Ba2 Ca1 Te3 (P-3m1) by LDA -> volume of the conventional unit cell 221.7 Å³, number of atoms in the cell 6
Bi4 Se5 (P-3m1) by r2SCAN+rVV10 -> cell volume (Z = 6) 1595 Å³
UAs (Fm-3m) by MACE-MPA-0 (machine-learned potential) -> unit cell volume (8 atoms) 193.1 Å³, volume per atom 24.14 Å³
rock-salt TmAs by r2SCAN0 -> volume of the conventional unit cell (Z = 4) 186.5 Å³
Pt1 V5 (Cmmm) by HSE -> volume of the unit cell (Z = 2) 158.3 Å³
Cs1 F6 Hg1 K1 (P3m1) by HSE -> cell volume V 173.4 Å³, number of formula units Z 1
C4 K1 N3 (P-1) by r²SCAN -> cell volume V (Z = 2) 286.2 Å³
In4SnTe3 (I4/mcm) by r2SCAN+rVV10 -> unit cell volume (Z = 4) 954.9 Å³
Ag1 La2 Mg4 Pt1 (Amm2) by LDA -> volume of the unit cell 365.2 Å³, number of atoms in the cell 16
Au2 Ba1 Ge2 (I4/mmm) by GGA-PBE -> conventional cell volume 234.8 Å³, number of formula units Z 2
FeTaTe3 (P21/m) by rVV10 -> volume of the unit cell (10 atoms) 263.5 Å³
PbHg4S5 (Imm2) by LDA -> volume of the conventional unit cell (Z = 2) 512.1 Å³
In1 Ni3 Sn2 (Cmcm) by r²SCAN -> volume of the conventional unit cell 410.8 Å³, number of atoms in the cell 24
Co1 Fe1 Mn1 Sb1 (F-43m) by r²SCAN -> cell volume (Z = 4) 209.1 Å³
Co1 Cu3 Ni1 (R-3m) by r²SCAN -> volume of the conventional unit cell (hexagonal axes, 30 atoms) 332.4 Å³, volume per atom 11.08 Å³
Na2NiPbO4 (P2/m) by HISS -> volume of the conventional unit cell 93.52 Å³, number of atoms in the cell 8, volume per atom 11.69 Å³
NiPd2 (Immm) by GGA-PBEsol -> unit cell volume 80.04 Å³, number of formula units Z 2
Cl3 Zr1 (P6_3/mcm) by vdW-DF2 -> unit cell volume (8 atoms) 226.8 Å³
wurtzite AlSb by r²SCAN -> volume of the conventional unit cell 118.2 Å³, number of atoms in the cell 4
Ag1 Cu1 Mg1 (Imma) by EAM (force field) -> unit-cell volume (12 atoms) 209.7 Å³
CsH2SbO4 (P21) by MACE-MPA-0 (machine-learned potential) -> unit cell volume (16 atoms) 299.4 Å³
Si2 Sn1 (P-3m1) by LDA -> unit cell volume 139.9 Å³, number of atoms in the cell 6, volume per atom 23.32 Å³
Se7 Te1 Ti2 Zr2 (Pm) by rev-vdW-DF2 -> conventional cell volume 288.0 Å³, number of formula units Z 1
permingeatite (Cu3SbSe4) by r²SCAN -> volume of the unit cell 362.4 Å³, number of atoms in the cell 16, volume per atom 22.65 Å³
Pt2Cu (I4/mmm) by PET-OMat-S (machine-learned potential) -> cell volume V (Z = 2) 86.35 Å³
Al2B2N3Sb (P3m1) by GGA-PBEsol -> unit cell volume (8 atoms) 88.67 Å³, volume per atom 11.08 Å³
Pb15Zr16OsO48 (P1) by r²SCAN -> volume of the conventional unit cell 1167 Å³, number of formula units Z 1
Ag3 Ta1 (Pm-3m) by EAM (force field) -> conventional cell volume 68.38 Å³, number of formula units Z 1, volume per atom 17.10 Å³
Ag5 Lu1 (C2/m) by SevenNet-0 (machine-learned potential) -> cell volume 231.9 Å³, number of atoms in the cell 12
Ba2 Cu1 Rh1 Sb2 (P-6m2) by r2SCAN+rVV10 -> unit cell volume (6 atoms) 172.8 Å³
Ca1 Cl2 (P-3m1) by r2SCAN+D3(BJ) -> cell volume V (Z = 1) 82.60 Å³, volume per atom 27.53 Å³
Pb3 Se1 Sn3 Te5 (P2/m) by MACE-MPA-0 (machine-learned potential) -> unit cell volume 399.1 Å³, number of atoms in the cell 12, volume per atom 33.26 Å³